Computed values

compound & space group & case & theory & work function [eV] \\
\hline
AlPtY & Pnma, orthorhombic & (101) surface plane, terminated by YPt over Y & DFT (r2SCAN) & 3.09 \\